## P63/mmc Hf(0001) on F-43m GaP(110)
r²SCAN+rVV10 results
shortest distance across: 2.44 Å
interface dipole: 0.0184 eV

## Cs2KSnOF5 [I4mm], -2.4% uniaxial strain along [110]
hybrid DFT (HSE06) results
mean transverse strain: 0.662 %

## Sr8PtSi2O14 [#5], hole self-trapping
DFT (r2SCAN) results
trapping energy: 0.72 eV
level above valence band: 1.59 eV
distortion energy: 0.87 eV

## HfZrMoAu [#99]
DFT (r2SCAN) results
states at the Fermi level: 0.73 per eV per atom

## Sr4GdBiO8 [#10]
DFT (r2SCAN) results
mean spins with what they induce (Gd): 7 μB

## ZrGeF6 [#13], p-type transport
r²SCAN with spin–orbit coupling results
highest power factor over relaxation time (300 K): 10 ×10¹⁰ W/(m K² s)
highest power factor over relaxation time (600 K): 16 ×10¹⁰ W/(m K² s)
highest power factor over relaxation time (900 K): 18 ×10¹⁰ W/(m K² s)

## Ba2V(BO3)2 [#12], absolute temperature 600 K
r²SCAN+U results
lattice thermal conductivity (a): 1.9 W/(m K)
lattice thermal conductivity (b): 1.6 W/(m K)
lattice thermal conductivity (c): 1.1 W/(m K)

## In3VO7 [#63], CB electrons
HSE06 with spin–orbit coupling results
Seebeck coefficient at 300 K (doping 1e+18 per cm³): -588 μV/K
Seebeck coefficient at 300 K (doping 1e+19 per cm³): -393 μV/K
Seebeck coefficient at 300 K (doping 1e+20 per cm³): -217 μV/K
Seebeck coefficient at 300 K (doping 1e+21 per cm³): -77 μV/K

## Ca2Ni2GeSi [#99]
DFT (r2SCAN) results
interband ε2 (0.5 eV): 55
interband ε2 (0.75 eV): 24
interband ε2 (1 eV): 7.9
interband ε2 (1.25 eV): 7.5
interband ε2 (1.5 eV): 13
interband ε2 (2 eV): 15

## double perovskite Ca2InNbO6
DFT (r2SCAN) results
electronic permittivity: 4.37

## AlGa3C2O2 [Fmm2]
RPA@r²SCAN results
energy of formation: -0.95 eV/atom

## orthorhombic W2C (101)/cubic CsBr (110)
r²SCAN+rVV10 results
shortest distance across: 2.61 Å
interface dipole: 2.41 eV

## Tl6SeSF2 [#1]
r²SCAN+rVV10 results
energy above hull: 44 meV/atom
cohesive energy: 3.13 eV/atom
density: 8.55 g/cm³
formation energy with spin-orbit coupling: -0.889 eV/atom

## BaBe2Si2O7 [#31]
DFT (r2SCAN) results
bulk over shear modulus: 1.33
longitudinal sound speed: 6.82 km/s
transverse sound speed: 4.18 km/s
mean sound speed: 4.61 km/s
Debye temperature: 615 K
minimum lattice thermal conductivity: 1.7 W/(m K)

## WO3N2H4 [P3221]
r²SCAN+U+rVV10 results
shear modulus: 22.7 GPa
Young's modulus: 56.8 GPa
Poisson ratio: 0.25
density: 5.00 g/cm³
hydrostatic bulk modulus: 38.1 GPa
universal anisotropy index: 1.4

## CuInTiTe3 [#11]
DFT (r2SCAN) results
net moment: 0.00 μB/atom

## Ca5(BO3)3F [#8], V_Ca migration, ion charge: 2, path: the easiest
HSE06 on a learned potential's paths results
migration barrier: 0.86 eV

## SrMg2Ga2N4 [#8], absolute temperature 600 K
DFT (r2SCAN) results
cubic forces at classical thermal displacements percent of harmonic: 22
four phonon percent of heat carrying phonons scattering: 12
tunnelling percent of conductivity: 8

## modified pyrochlore RbFe2F6
r²SCAN+U results
largest altermagnetic splitting: 0.00 eV
mean altermagnetic splitting: 0.001 eV
lead of the best altermagnetic order over the best other: 2.6 meV per magnetic atom

## (1 1 3) NiPt6Al surface [#123]
DFT (r2SCAN) results
work function: 5.30 eV

## cubic LaPb3 (100)/cubic Au (111)
r²SCAN+rVV10 results
work of separation: 2.16 J/m²
shortest distance across: 2.85 Å
contact potential: -1.92 eV

## B2 ScIr [Pm-3m]
r²SCAN with spin–orbit coupling results
remark: The undoped crystal's own electrons and holes change the coefficient by 10 μV/K or more up to 10²⁰ per cm³ at 300 K, up to 10²¹ at 600 K and up to 10²¹ at 900 K, and the second set's often at heavier doping and lower temperature too. Those values, of which some even have their sign reversed, hang on the overlap, and on giving electrons and holes the same relaxation time. HSE06 gives these bands no gap
undoped conductivity over relaxation time (300 K): 170 ×10¹⁸ per Ω m s
undoped conductivity over relaxation time (600 K): 180 ×10¹⁸ per Ω m s
undoped conductivity over relaxation time (900 K): 210 ×10¹⁸ per Ω m s

## Ag8InSn2 [#12]
DFT (r2SCAN) results
interband ε2 (0.5 eV): 87
interband ε2 (0.75 eV): 69
interband ε2 (1 eV): 48
interband ε2 (1.25 eV): 33
interband ε2 (1.5 eV): 24
interband ε2 (2 eV): 18

## ordered Mg0.4Cd0.6Se [#36]
hybrid DFT (HSE06) results
calculated band gap: 2.31 eV

## I-42d MgSiAs2(001) on F-43m InP(100), fit 2
hybrid DFT (HSE06) results
remark: not checked against measurements
valence offset (film less substrate): 0.11 eV
conduction offset (film less substrate): 0.48 eV

## Fm-3m NaBr(100) on I-42d MgSiAs2(001)
r²SCAN+rVV10 with HSE06 band edges results
valence offset (film less substrate): -3.02 eV
conduction offset (film less substrate): 0.565 eV

## PaSc2Fe2 [Immm]
DFT (r2SCAN) results
electrons per atom (filled shells, Pa 6d): 3.8
band centre from the Fermi level (filled shells, Pa 6d): -2.40 eV
electrons per atom (filled shells, Pa 5f): 1.8
band centre from the Fermi level (filled shells, Pa 5f): -1.36 eV
electrons per atom (filled shells, Sc 3d): 1.7
band centre from the Fermi level (filled shells, Sc 3d): -1.68 eV

## double perovskite Ba2TmNbO6, hole self-trapping
DFT (r2SCAN) results
trapping energy: 0.44 eV
level above valence band: 1.59 eV
distortion energy: 1.15 eV
hopping barrier: 0.12 eV

## Tl2PuGeTe4 [#10]
r²SCAN+rVV10 results
field gradient Vzz (Ge): 2.10 ×10²¹ V/m²
field gradient's asymmetry (Ge): 0.62
quadrupole coupling size (Ge): 9.93 MHz
highest NQR line (Ge): 1.60 MHz

## ZrTa2 [P63/mmc]
DFT (r2SCAN) results
plasma frequency: 3.25 eV
rms Fermi velocity: 2.28 ×10⁵ m/s
resistivity times mean free path: 11.7 ×10⁻¹⁶ Ω m²
lowest plasma frequency: 2.99 eV
highest plasma frequency: 3.37 eV
resistivity times mean free path along best axis: 10.8 ×10⁻¹⁶ Ω m²

## Mg3HgS4 [Pmn21]
DFT (r2SCAN) results
elastic constant (C44): 16.9 GPa
elastic constant (C55): 16.9 GPa
elastic constant (C66): 18.5 GPa

## Mg2Au2In [P4/mbm]
DFT (r2SCAN) results
quadrupole coupling size (In): 223 MHz
highest NQR line (In): 37.2 MHz